Calculated properties

Ti3Au2Pb (space group P4/mmm) was studied in r²SCAN, where its D(E) averaged from about 0.4 eV below to about 0.4 eV above E_F equals 0.811 states/eV per atom, its spin polarisation near the Fermi level equals 24.75 %, its maximum zone-centre vibrational frequency of the computational cell equals 227.0 cm^-1 and its maximum atom-resolved spin moment equals 1.152 μ_B.

Within PBEsol, NbNi2Al8 (space group Immm) (remark: doubtful: the average over energy may be far from the value at the Fermi level itself, and can even change the other way) is found to have a D(E) averaged from about 0.4 eV below to about 0.4 eV above E_F of 0.321 states/eV per atom.

Within r²SCAN, Hf4BN3 (space group Pm-3m) is found to have a D(E) averaged from about 0.4 eV below to about 0.4 eV above E_F of 0.261 states/eV per atom.

Within PBEsol, N_C in V3SiC (space group Cmcm) (1 of 6 replaced) is found to have a D(E) averaged from about 0.4 eV below to about 0.4 eV above E_F of 0.642 states/eV per atom.

Within PBEsol, Cd_Y in yttrium tetraboride (space group P4/mbm) (1 of 8 replaced) is found to have a D(E) averaged from about 0.4 eV below to about 0.4 eV above E_F of 0.124 states/eV per atom.

Within PBEsol, Ta4Mo3 (space group P6/mmm) is found to have a D(E) averaged from about 0.4 eV below to about 0.4 eV above E_F of 0.830 states/eV per atom.

Within rev-vdW-DF2, RuRh5Al6 (space group Immm) is found to have a D(E) averaged from about 0.4 eV below to about 0.4 eV above E_F of 0.174 states/eV per atom.

Within r²SCAN, AgGa2Al5 (space group C2/m) is found to have a D(E) averaged from about 0.4 eV below to about 0.4 eV above E_F of 0.321 states/eV per atom.

HfScGe2Sb2 (space group Imma) was studied in LDA, where its D(E) averaged from about 0.4 eV below to about 0.4 eV above E_F equals 0.465 states/eV per atom.

Pb2SnNb3O9 (space group Cmmm) ([100], [001] shear strain component = +3.38%) was studied in r2SCAN-L, where its D(E) averaged from about 0.4 eV below to about 0.4 eV above E_F equals 0.373 states/eV per atom.

Au substituting for Zn in Cu4Zn4Al (space group I4/mmm) (1 in 12) was studied in PBEsol, where its D(E) averaged from about 0.4 eV below to about 0.4 eV above E_F equals 0.247 states/eV per atom.

Ni6Al5Pb (space group Cmmm) was studied in r²SCAN, where its D(E) averaged from about 0.4 eV below to about 0.4 eV above E_F equals 0.399 states/eV per atom.

Within TPSS, ScFeSi (space group P4/nmm) is found to have a D(E) averaged from about 0.4 eV below to about 0.4 eV above E_F of 0.745 states/eV per atom.

Within r2SCAN+D3(BJ), Cl_Te (site 1 of 5) in Hf3ZrSe3Te5 (space group P3m1) (1 of 20 replaced) is found to have a D(E) averaged from about 0.4 eV below to about 0.4 eV above E_F of 0.242 states/eV per atom.

Nb5Ge (space group P2/m) was studied in PBEsol, where its D(E) averaged from about 0.4 eV below to about 0.4 eV above E_F equals 0.848 states/eV per atom.

Within r²SCAN, V substituting for Ti in Ti3Nb2Ge3 (space group P63/mcm) (1 in 12) is found to have a D(E) averaged from about 0.4 eV below to about 0.4 eV above E_F of 0.645 states/eV per atom, a spin polarisation near the Fermi level of 6.24 % and a maximum atom-resolved spin moment of 1.711 μ_B.

Within LDA, PtTiNb2S8 (space group P3m1) is found to have a D(E) averaged from about 0.4 eV below to about 0.4 eV above E_F of 0.383 states/eV per atom.

Within HSE06, Ga_Sn in La6SnBi (space group P4/mmm) (1 of 4 replaced) is found to have a D(E) averaged from about 0.4 eV below to about 0.4 eV above E_F of 1.037 states/eV per atom.

Within HSE12, Rh2Pt4In7Sn (space group Pm) (uniaxial [100] strain of +1.6%, laterally clamped) is found to have a D(E) averaged from about 0.4 eV below to about 0.4 eV above E_F of 0.383 states/eV per atom.

Within PBEsol, Ir3S8 (space group R-3) is found to have a D(E) averaged from about 0.4 eV below to about 0.4 eV above E_F of 0.270 states/eV per atom, an isotropic shear modulus μ (Hill approximation) of 84.25 GPa, an E_VRH of 205.3 GPa, a C11 of 244.2 GPa, a C12 of 77.16 GPa and a C13 of 67.28 GPa.

inverse Heusler Fe2CoGe was studied in LDA+SOC, where its D(E) averaged from about 0.4 eV below to about 0.4 eV above E_F equals 0.830 states/eV per atom, its maximum atom-resolved spin moment equals 2.568 μ_B and its magnitude of the largest atomic orbital magnetic moment equals 0.058 μ_B.

Within r²SCAN, Pd substituting for Cu in Nb5Cu4Si4 (space group I4/m) (1 in 12) is found to have a D(E) averaged from about 0.4 eV below to about 0.4 eV above E_F of 0.338 states/eV per atom.

N_S (site 4 of 8) in Ta2WSnS8 (space group P1) (1 of 16 replaced) was studied in optB88-vdW, where its D(E) averaged from about 0.4 eV below to about 0.4 eV above E_F equals 0.330 states/eV per atom.

Within HISS, Hf4TaW3Si4 (space group I-42m) (-0.75% equibiaxial strain in (001)) is found to have a D(E) averaged from about 0.4 eV below to about 0.4 eV above E_F of 0.337 states/eV per atom, an energy difference ΔE with respect to the unstrained lattice of 2.672 meV per atom and a ⟨σ_∥⟩ (tension positive) of -3.467 GPa.